First-principles data

Task: estimate the PET-OMAD-S (machine-learned potential) result for Li6BiSb (P4/mmm).
Answer: energy relative to the composition-weighted average of Li3Sb and Li3Bi in their Fm-3m forms 1.714 meV atom⁻¹